Calculated properties

HfTa4Nb3 (P4/mmm)
functional: r²SCAN
size of the Ta NMR quadrupolar coupling CQ: 387 MHz
Ta NQR frequency ν_NQR (highest line): 81.6 MHz

Cs2RbK3H6 (C2/m)
functional: r2SCAN+rVV10
size of the Rb NMR quadrupolar coupling CQ: 10.3 MHz
Rb NQR frequency ν_NQR (highest line): 5.36 MHz